We ran BLYP on FePd (space group Pm-3m) (remark: not the ground state) and found that its cell volume V is 30.08 Å³ and its number of formula units Z is 1.
We ran DFT (r2SCAN) on ScS (space group P-6m2) and found that its cell volume V (6 atoms) is 107.1 Å³ and its volume per atom is 17.85 Å³.